First-principles data

When TlAgV₂O₆ (#15) is calculated with r2SCAN, the specific heat at constant volume at 298 K is 0.380 J/g·K. When ZrPtSn (F-43m) is calculated with r2SCAN, the specific heat at constant volume at 298 K is 0.176 J/g·K. We ran r2SCAN+rVV10 on MgAl₂Te₃Se (#1) and found that its specific heat at constant volume at 298 K is 0.298 J/g·K. When La2NSeF (C2/m) is calculated with r2SCAN, the specific heat at constant volume at 298 K is 0.288 J/g·K. We ran r2SCAN on calcium pyroborate (#14) and found that its specific heat at constant volume at 298 K is 0.791 J/g·K. When MgFeCrO₄ (#74) is calculated with r2SCAN+U, the specific heat at constant volume at 298 K is 0.654 J/g·K. When KCuZrF₇ (#63) is calculated with r2SCAN, the specific heat at constant volume at 298 K is 0.649 J/g·K. When SrMn₂(PO₄)₂ (#148) is calculated with r2SCAN+U, the specific heat at constant volume at 298 K is 0.582 J/g·K. We ran r2SCAN on CaMg₂MnS₄ (#139) and found that its specific heat at constant volume at 298 K is 0.674 J/g·K. When LiMn(CO₃)₂ (#2) is calculated with r2SCAN+U, the specific heat at constant volume at 298 K is 0.833 J/g·K. When Mg₂CdZn₂Te₅ (#119) is calculated with r2SCAN+rVV10, the specific heat at constant volume at 298 K is 0.256 J/g·K. When LiBaBS3 (P21/c) is calculated with r2SCAN, the specific heat at constant volume at 298 K is 0.495 J/g·K. We ran r2SCAN on sulfoapatite Ba₁₀(PO₄)₆S and found that its specific heat at constant volume at 298 K is 0.378 J/g·K. We ran r2SCAN on tetragonal TiSnO₃ and found that its specific heat at constant volume at 298 K is 0.466 J/g·K. We ran r2SCAN+rVV10 on rubidium sulfide (#62) and found that its specific heat at constant volume at 298 K is 0.360 J/g·K. When SrMgNi(PO₄)₂ (#2) is calculated with r2SCAN+U, the specific heat at constant volume at 298 K is 0.604 J/g·K. When Li₂NbO₃ (#12) is calculated with r2SCAN, the specific heat at constant volume at 298 K is 0.739 J/g·K.